Simulation summary

HfTa3C4 [Pm-3m] / DFT (PBE) / unit cell volume: 91.89 Å³ / number of atoms in the cell: 8